- NdZnAl (P-62m): DFT-r2SCAN (remark: another spin order may be lower) total spin moment per formula unit 3.84 μB
- InIr$_{2}$P$_{2}$ (I4/mmm, No. 139): r2SCAN+rVV10 total spin moment 0.00 μB/formula unit
- Fe$_{3}$Ge (Fm$\bar{3}$m, No. 225): DFT-PBEsol magnetic moment per formula unit 5.13 μB
- Pd$_{3}$V (P6$_{3}$/mmc, No. 194): DFT-r2SCAN net moment 0.00 μB/formula unit
- CrScF$_{5}$ (P2$_{1}$/m, No. 11): r2SCAN+U+rVV10 (remark: the magnetic order is undecided) total spin moment 0.00 μB per formula unit
- TlGaF4 (C2/c): DFT-HSE06 magnetic moment 0.00 μB per formula unit
- Tl$_{3}$Mg (Imm2, No. 44): DFT-r2SCAN total magnetic moment 0.00 μB/formula unit
- W$_{2}$MnNaO$_{8}$ (P$\bar{1}$, No. 2): DFT-r2SCAN magnetic moment 0.00 μB/formula unit
- Co2NbMoS6 (P3m1): r2SCAN+rVV10 magnetic moment per formula unit 0.00 μB
- L12 Mn$_{3}$Ge: DFT-r2SCAN (remark: other calculations of this phase find no net moment) net moment per formula unit 9.38 μB
- Au$_{2}$SbS$_{2}$ (C2/m, No. 12): r2SCAN+rVV10 total spin moment 0.00 μB/formula unit
- V$_{2}$Ba$_{2}$KO$_{7}$ (I4mm, No. 107): PBE+U (remark: another spin order may be lower) total magnetic moment per formula unit 1.00 Bohr magnetons